Calculated properties

Compound	Symmetry	Case	Functional	Maximum S²σ/τ at 300 K for abs(S) ≥ 100 μV/K [×10¹⁰ W/(m K² s)]	Maximum S²σ/τ at 600 K for abs(S) ≥ 100 μV/K [×10¹⁰ W/(m K² s)]
Cu2ZnSiSe3S	Cm	electrons	HSE06 + SOC	1.7	5.4